TaNbP2 in P3m1; DFT (PBEsol) (remark: doubtful); N(E) within ~0.2 eV of E_F 0.416 states/eV per atom
Hf2O in P-3m1; DFT (PBEsol); ω_ln 21.0 meV; λ × mean-squared phonon energy 254 meV²
L12 PtCu3, +2.4% strain along the [001] axis, no transverse cell relaxation; DFT (r2SCAN); lowest zone-center optical phonon frequency (negative if imaginary) 129.2 cm-1
KYPt2As2 in P6_3/mmc; DFT (r2SCAN); D_calc 7.89 g cm⁻³; cohesive energy per atom 4.66 eV per atom; DOS(E_F) 0.53 per eV per atom
KTaS5 in P2_1; r²SCAN+rVV10; D_calc 3.89 g cm⁻³; cohesive energy per atom 4.33 eV per atom
MgZnTe2 in P-4m2, -1.5% biaxial strain in the (001) plane; DFT (PBEsol); elastic Debye temperature θ_D 195.8 K
Be in a 10 nm thick Ga18In18N36 layer; VASP (HSE06 on PBE+U geometries); energy of the defect level above the VB edge 0.7542 eV; base-10 logarithm of the SRH lifetime τ_SRH -9.52 s; base-10 logarithm of the internal quantum efficiency at 10 A·cm⁻² -2.52 %
Ba4As3 in I-43d; r²SCAN+rVV10; net magnetic moment μ 0.05 μB/atom